DFT results

compound, symmetry, system, theory, mean surface energy [J/m²], mean tensile surface stress averaged over directions [N/m]
hexagonal Ti₃N, P6₃22, "(112̄1) surface plane, terminated by a half layer of N, with 2 Ti beneath", r²SCAN, 2.30, 1.3
cubic perovskite CsHgF3, Pm-3m, "(100) surface, ending in CsF over HgF2 and, on the other side, ending in HgF2 over CsF", r²SCAN, 0.29, 0.0